DFT results

Q: What does r²SCAN give for MnRh2IrS8 (P2/m)?
A: The energy above the convex hull is 128 meV/atom, the cohesive energy is 4.23 eV per atom, the electronic DOS g(E$_{F}$) is 0.51 per eV per atom, the bare Sommerfeld coefficient is 14.3 mJ/(mol K²), the calculated density is 6.26 g cm⁻³ and the formation energy per atom including spin-orbit coupling is -0.487 eV per atom.

Task: estimate the r²SCAN result for La3Co13B2 (P6/mmm).
Answer: energy above the convex hull 94 meV/atom, cohesive energy 4.80 eV per atom, electronic DOS g(E$_{F}$) 0.93 per eV per atom, bare Sommerfeld coefficient 39.6 mJ/(mol K²) and calculated density 8.22 g cm⁻³

Q: What does r²SCAN give for Sn$_{4}$Ni$_{4}$Ca$_{3}$ (#217)?
A: The energy above the convex hull is 16 meV/atom, the cohesive energy is 3.90 eV per atom, the electronic DOS g(E$_{F}$) is 0.61 per eV per atom, the bare Sommerfeld coefficient is 15.8 mJ/(mol K²), the calculated density is 5.99 g cm⁻³ and the formation energy per atom including spin-orbit coupling is -0.458 eV per atom.

Q: What does r²SCAN give for AlGaAg (#156)?
A: The energy above the convex hull is 35 meV/atom, the cohesive energy is 3.09 eV per atom, the electronic DOS g(E$_{F}$) is 0.25 per eV per atom, the bare Sommerfeld coefficient is 1.74 mJ/(mol K²) and the calculated density is 6.79 g cm⁻³.

Q: What does r²SCAN give for InPd$_{2}$Er$_{2}$ (#127)?
A: The energy above the convex hull is 0.0 meV/atom, the electronic DOS g(E$_{F}$) is 0.46 per eV per atom, the bare Sommerfeld coefficient is 5.40 mJ/(mol K²) and the calculated density is 10.37 g cm⁻³.

Q: What does r²SCAN give for PdFe$_{4}$Zr (#216)?
A: The energy above the convex hull is 102 meV/atom, the cohesive energy is 4.90 eV per atom, the electronic DOS g(E$_{F}$) is 0.87 per eV per atom, the bare Sommerfeld coefficient is 12.30 mJ/(mol K²) and the calculated density is 8.40 g cm⁻³.

Task: estimate the r²SCAN result for CrTiSi$_{2}$ (#55).
Answer: energy above the convex hull 50 meV/atom, cohesive energy 4.87 eV per atom, electronic DOS g(E$_{F}$) 0.53 per eV per atom, bare Sommerfeld coefficient 5.04 mJ/(mol K²) and calculated density 4.86 g cm⁻³

Task: estimate the r²SCAN result for ZnCo$_{5}$Sc$_{6}$ (#71).
Answer: energy above the convex hull 17 meV/atom, cohesive energy 4.41 eV per atom, electronic DOS g(E$_{F}$) 0.46 per eV per atom, bare Sommerfeld coefficient 13.0 mJ/(mol K²) and calculated density 5.38 g cm⁻³